First-principles data

At the HSE06 level, Pb3CdSnS5 in R3m shows a cell volume (hexagonal axes, 30 atoms) of 743.0 Å³ and a volume per atom of 24.77 Å³. At the r2SCAN level, scandium monotelluride in P63/mmc shows a cell volume of 204.0 Å³ and a number of formula units Z of 4. At the PBEsol level, FeCo5Ge2 in I4/mmm shows a cell volume (Z = 2) of 178.7 Å³. According to r2SCAN, B4TeO8 in C2/c has a cell volume of 450.8 Å³, a number of formula units Z of 4 and a volume per atom of 8.670 Å³.